{"compound": "tetragonal Ag3Hg2Al3Te8", "space_group": "#81", "method": "r2SCAN+rVV10", "unit cell volume (Z = 1) [Å³]": 501.1}
{"compound": "hexagonal CaY2Cu6", "space_group": "#191", "method": "PET-MAD-S 1.6 (machine-learned potential)", "unit cell volume (9 atoms) [Å³]": 166.5, "volume per atom [Å³]": 18.51}
{"compound": "trigonal CdZn3S2Se2", "space_group": "#156", "method": "PBE", "unit cell volume (8 atoms) [Å³]": 185.9}
{"compound": "Cs2KLuF6", "space_group": "Fm-3m", "method": "PBE", "volume of the conventional unit cell (Z = 4) [Å³]": 868.0}